Calculated properties

GGA-PBEsol gives CaLaPtCu (space group P3m1) a volume of the unit cell of 97.56 Å³ and a number of formula units Z of 1.

HSE06 gives AgTaWO₆ (space group R3) a unit-cell volume (hexagonal axes) of 349.4 Å³, a number of formula units Z of 3 and a volume per atom of 12.94 Å³.

LDA gives Ta (space group Im3̄m) a volume of the conventional unit cell (2 atoms) of 34.45 Å³.

HSE06 predicts that Sc10CoRu (space group P-1) has a unit cell volume (12 atoms) of 268.7 Å³.